Computed values

MoAl₃ (C2/m) by DFT (r2SCAN) => vibrational entropy at 50 K 2.4 J/(mol K), vibrational entropy at 100 K 16.4 J/(mol K), vibrational entropy at 200 K 54.4 J/(mol K), vibrational entropy at 298 K 86.4 J/(mol K), vibrational entropy at 600 K 150.8 J/(mol K), vibrational entropy at 1000 K 200.4 J/(mol K)
CdAlSbS (R3m) by r2SCAN+rVV10 => vibrational entropy at 50 K 21.6 J/(mol K), vibrational entropy at 100 K 52.8 J/(mol K), vibrational entropy at 200 K 102.4 J/(mol K), vibrational entropy at 298 K 137.2 J/(mol K), vibrational entropy at 600 K 203.6 J/(mol K), vibrational entropy at 1000 K 254.0 J/(mol K)